Simulation summary

Crystal  Symmetry  System  Functional  Remark  Result  observed
ScTiIrO$_{6}$  P$\bar{3}$1c  -  DFT (r2SCAN)  -  abs(C$_{Q}$) for Ti 5.17 MHz; position of the highest-frequency peak in the titanium NQR spectrum 1.11 MHz; O-site V$_{zz}$ 7.00 ×10²¹ V/m²; η$_{Q}$(O) 0.14; abs(C$_{Q}$) for O 4.33 MHz; position of the highest-frequency peak in the oxygen NQR spectrum 1.29 MHz  -
intermetallic LaMgAu₄In₂  No. 166  -  DFT (r2SCAN)  metallic, and in good metals electrons carry most of the heat  bulk-to-shear modulus ratio 3.23; longitudinal wave speed c$_{L}$ 3.21 km/s; transverse wave speed c$_{T}$ 1.50 km/s; average sound velocity 1.69 km/s; T$_{D}$ 181 K; minimum phonon thermal conductivity 0.45 W/m-K  -
Sm$_{2}$ZnSi  P4/mmm  -  DFT (PBEsol)  -  magnetic moment 2.91 μ_B/atom  -
Ga$_{4}$GeC$_{4}$  P6$_{3}$mc  -  the study of doping limits (r2SCAN, against HSE06's band edges)  -  n-type Fermi-level pinning position below the conduction band edge 1.26 eV; p-type pinning energy relative to the VBM 0.11 eV; higher of the two doping limits, each measured into the gap from its band edge 1.26 eV  -
cubic BaMoO$_{3}$ (111)/hexagonal Mg (0001) junction  -  -  r2SCAN+rVV10  -  work of separation 1.63 J/m²; minimum atom–atom distance between film and substrate 2.23 Å; Φ(BaMoO$_{3}$) − Φ(Mg) 0.182 eV  -
Zr$_{3}$AlC$_{2}$ MAX phase  -  -  DFT (r2SCAN)  -  shear modulus G 113 GPa; modulus of elasticity 272 GPa; Poisson ratio 0.20; crystallographic density D$_{x}$ 5.61 g/cm^3; bulk modulus 150 GPa; universal elastic anisotropy index 0.05  density 5.77 g/cm³ (theoretical density from lattice parameters)
CrB-type scandium monosilicide  -  -  rVV10  -  formation enthalpy -0.75 eV/atom  -
thortveitite-type scandium digermanate  -  $\mathrm{H_{i}}$, at the chemical potential limit most favorable to the defect  r2SCAN with HSE06 band edges  The perfect crystal gains by a distortion that a defect or a carrier set off in another calculation, so it is probably unstable at 0 K, and these numbers are for the undistorted form  formation energy with the Fermi level at midgap 0.37 eV  -